Simulation summary

Within r²SCAN, LaCuZn₂Ga (Imm2) is found to have a plasma frequency of 4.85 eV, a root-mean-square Fermi velocity of 5.29 ×10⁵ m/s, a λ × ρ0 of 12.0 ×10⁻¹⁶ Ω m², a minimum plasma energy ħω_p of 3.92 eV, a Drude plasma energy (maximum over directions) of 5.28 eV and a ρ × λ (best axis) of 10.1 ×10⁻¹⁶ Ω m².